Bi3OsO7 (space group P21) was studied in DFT-r2SCAN, where its largest atom-resolved magnetic moment equals 1.15 Bohr magnetons, its μ0M equals 0.00 T and its ferromagnetic stabilization energy relative to the lowest competing magnetic order equals -214 meV per magnetic atom.
Within r²SCAN+rVV10 with HSE06 band edges, the Se self-interstitial (Se_i) in ordered Hg0.25Cd0.75Se (space group Pmn2_1, orthorhombic) (optimal growth conditions for forming the defect) is found to have an E_f(q = +2, EF = E_VBM) of 0.76 eV, an E_f(q = +1, EF = E_VBM) of 0.95 eV and an E_f(q = 0, EF = E_VBM) of 1.31 eV.
Within DFT-r2SCAN, LiZnAsO4·H2O (space group Pna21) is found to have a distance to the convex hull of 15 meV/atom, an atomisation energy per atom of 4.02 eV per atom and a theoretical density of 3.29 g/cm^3.
Within r²SCAN+D3(BJ), Ti3S3Se2Te (space group R3) (+3.6% uniaxial strain along [0001]) is found to have an average strain perpendicular to the loading direction of -0.173 %.